First-principles data

Q: What does DFT (r2SCAN) give for Sc2MgS in R-3m?
A: The unscreened plasma energy of free electrons is 3.16 eV, the plasmonic quality −ε1/ε2 at 633 nm is 0.02, the sunlight absorbed by an opaque piece is 45 %, the daylight through a 10 nm film is 28 % and the width of hyperbolic range is 0.00 eV.

Task: estimate the DFT (r2SCAN) result for CsBeVS3 (cesium beryllium vanadium sulfide) in P63/mmc.
Answer: largest atomic moment 1.69 μB, magnetisation 0.00 T and lead of parallel spins over the best other order -33 meV per magnetic atom

As measured, undoped ZrO2 (tetragonal, P42/nmc) has a band gap of 5.8 eV.
Task: estimate the B1WC result for nickel replacing zirconium (Ni_Zr) in ZrO2 (zirconium oxide) in P42/nmc (1 in 8) (remark: doubtful).
Answer: theoretical widest gap near the Fermi level 2.635 eV

Task: estimate the DFT (r2SCAN) result for the Ni-Pd-Zn compound NiPdZn2 in P4/mmm.
Answer: quadrupole coupling size (Pd) 82.6 MHz, highest NQR line (Pd) 24.8 MHz, field gradient Vzz (Zn) -1.32 ×10²¹ V/m², field gradient's asymmetry (Zn) 0.00, quadrupole coupling size (Zn) 3.91 MHz and highest NQR line (Zn) 1.17 MHz

Experiment gives unstrained V2O3 (R-3c) an ordered moment of 1.2 μB (for V).
Q: What does PBEsol+SOC give for corundum-type V2O3 in R-3c (-3.6% biaxial strain in the (10-10) plane)?
A: The density of states within about 0.2 eV of the Fermi level is 0.752 states/eV per atom, the largest spin moment on one atom is 1.158 μB and the largest orbital moment on one atom, in size is 0.021 μB.

Q: What does Boltzmann equation in r2SCAN give for MnPt3O8 (manganese platinum oxide) in R-3m (temperature: 300)?
A: The mean width of the phonons, as a share of their frequency, at 300 K by the Boltzmann equation in r2SCAN is 0.25 % and the share of the lattice thermal conductivity that is tunnelling between modes at 300 K by the Boltzmann equation in r2SCAN is 0.46 %.

Task: estimate the r2SCAN+U result for orthorhombic LaFeO3 in Pnma.
Answer: electron mass (along a) 7.4 m_e, electron mass (along b) 13 m_e and electron mass (along c) 24 m_e

Task: estimate the DFT (r2SCAN) result for Zn2Ti3O8 (zinc titanium oxide) in C2/m.
Answer: theoretical band gap 2.7 eV

Task: estimate the r2SCAN+rVV10 result for Sr2PbSnO in P4/mmm (remark: doubtful: it includes the strain energy of another functional's geometry).
Answer: energy of mixing from Sr3SnO and Pb3SnO in the Pm-3m structure -78.00 meV/atom

Q: What does DFT (r2SCAN) give for LN-type ZnSnO3 (at 600 K)?
A: The frequency below which heat is carried (50%) is 65 cm-1 and the frequency below which heat is carried (90%) is 226 cm-1.

Q: What does hybrid DFT (HSE06) give for Mg2CoV2O8 (magnesium cobalt vanadium oxide) in Cmce?
A: The electronic permittivity is 3.87, the refractive index is 1.97, the birefringence is 0.098, the reflectance below the gap is 0.106 and the electronic polarisability is 16.7 Å³ per formula unit.

Task: estimate the DFT (r2SCAN) result for Sc4Hf3ZrN8 (scandium hafnium zirconium nitride) in R-3m.
Answer: quadrupole coupling size (Zr) 0.960 MHz and highest NQR line (Zr) 0.288 MHz